DFT results

Task: estimate the r2SCAN+U result for monoclinic O8 P2 Rb1 W1 (P2_1/c).
Answer: mean phonon frequency (Rb) 77 cm-1, mean phonon frequency (W) 182 cm-1, mean phonon frequency (P) 651 cm-1 and mean phonon frequency (O) 512 cm-1

Q: What does DFT-r2SCAN give for tetragonal Al2 Ca3 O6 (I4/mmm)?
A: The mean phonon frequency (Ca) is 222 cm-1, the mean phonon frequency (Al) is 458 cm-1 and the mean phonon frequency (O) is 428 cm-1.